Computed values

We ran r2SCAN with HSE06's shift on a-Sb<sub>0.08</sub>Te<sub>0.74</sub>Se<sub>0.18</sub> (remark: a learned potential made the glass) and found that its refractive index n at λ = 1550 nm is 4.761. We ran r2SCAN with HSE06's shift on a-Ag–Se (10 at.% Ag and 90 at.% Se) (remark: a learned potential made the glass) and found that its refractive index n at λ = 1550 nm is 3.286. We ran r2SCAN with HSE06's shift on a-Ge<sub>0.38</sub>Se<sub>0.57</sub>S<sub>0.05</sub> (remark: a learned potential made the glass) and found that its refractive index n at λ = 1550 nm is 2.680. We ran r2SCAN with HSE06's shift on amorphous Ge49As11Te40 (remark: a learned potential made the glass) and found that its refractive index n at λ = 1550 nm is 4.798. When amorphous Sb36Ga22Te42 is calculated with r2SCAN with HSE06's shift (remark: a learned potential made the glass), the refractive index n at λ = 1550 nm is 4.530.